## trigonal MnTi5S10 [P-3m1, No. 164]
r2SCAN+rVV10 results
on-site magnetic moment m_Mn: 3.98 μB